{"formula": "Cd2TiO4", "sg": "Fd-3m", "xc": "HSE06", "calculated direct band gap [eV]": 3.93, "calculated band gap including spin-orbit coupling [eV]": 3.92}
{"formula": "Ca₂SeCl₂", "sg": "R3̄m, No. 166", "xc": "HSE06", "calculated direct band gap [eV]": 4.99, "calculated band gap including spin-orbit coupling [eV]": 4.21, "calculated lowest direct energy gap with spin–orbit effects [eV]": 4.96}
{"formula": "YCmV₂O₈", "sg": "I4̄m2, No. 119", "xc": "HSE06", "calculated direct band gap [eV]": 4.04, "calculated band gap including spin-orbit coupling [eV]": 3.26}
{"formula": "C₆H₅O₄N₃", "sg": "P1̄, No. 2", "xc": "HSE06", "calculated direct band gap [eV]": 3.26}